Within r2SCAN, monoclinic GaIn6As3Sb4 [Cm, monoclinic] (P = 2 GPa) is found to have a softest optical mode frequency at q = 0 (negative if unstable) of 33.07 1/cm.
ilmenite-type NiMnO3 [R-3, rhombohedral] (-3% biaxial strain parallel to (0001), zero out-of-plane strain) was studied in r2SCAN, where its softest optical mode frequency at q = 0 (negative if unstable) equals 215.7 1/cm.
tetragonal tantalum selenide (Ta2Se) [P4/nmm, tetragonal] (+1% biaxial strain parallel to (001)) was studied in r2SCAN+D3(BJ), where its softest optical mode frequency at q = 0 (negative if unstable) equals 45.75 1/cm.
Within rVV10, trigonal titanium tin telluride (TiSnTe4) [P3m1, trigonal] (-1.5% biaxial strain parallel to (0001)) is found to have a softest optical mode frequency at q = 0 (negative if unstable) of 14.85 1/cm.
trigonal sodium tin arsenide (NaSnAs) [P3m1, trigonal] was studied in HSE06, where its softest optical mode frequency at q = 0 (negative if unstable) equals 91.20 1/cm.
trigonal magnesium mercury zinc selenide (Mg2HgZn5Se8) [P3m1, trigonal] ([11-20] axis strained by +3%, remaining dimensions unchanged) was studied in PBEsol, where its softest optical mode frequency at q = 0 (negative if unstable) equals 16.96 1/cm.
Within HSE06, orthorhombic Ga3SbN2 [Cmc21, orthorhombic] is found to have a softest optical mode frequency at q = 0 (negative if unstable) of 87.39 1/cm.
Within r2SCAN+rVV10, rhombohedral strontium bismuth oxide (SrBi2O4) [R-3m, rhombohedral] is found to have a softest optical mode frequency at q = 0 (negative if unstable) of 43.32 1/cm.